RuFeV2Ta4 [P4/mmm, #123], (2,2) superlattice
functional: DFT (PBEsol)
remark: doubtful
magnetocrystalline anisotropy K per atom (K > 0 for an easy axis): -0.041 meV per atom

Ti3MoRu3Co [P4mm]
functional: DFT-LDA
remark: doubtful
magnetocrystalline anisotropy K per atom (K > 0 for an easy axis): -0.002 meV per atom
uniaxial magnetocrystalline anisotropy constant Ku (positive for easy axis): -0.022 MJ/m³
orbital part of the moment on the most strongly magnetic element: 0.034 μB